Computed values

When C5H11NO [Fdd2] is calculated with r2SCAN+rVV10, the energy above the ground-state hull is 107 meV atom⁻¹, the cohesive energy is 4.26 eV atom⁻¹ and the calculated density is 1.21 g/cc.
We ran r2SCAN with HSE06 band edges on CaSi on β-Ga2O3(100) (remark: this method failed its lab check) and found that its n-type Schottky barrier is -0.02 eV and its p-type Schottky barrier is 4.21 eV.
When MgZnGaAl2 [I4mm] is calculated with r2SCAN, the G-modulus is 42.0 GPa, the E-modulus is 106 GPa, the Poisson's ratio is 0.26, the calculated density is 3.94 g/cc, the bulk modulus is 72.1 GPa and the A^U is 1.0.
We ran r2SCAN+rVV10 on NpPbLiBr₆ [P-31c, #163] and found that its Np spin moment magnitude (with SOC) is 3.62 μ_B and its net spin moment μ_S from a spin-orbit calculation is 3.88 μB per formula unit.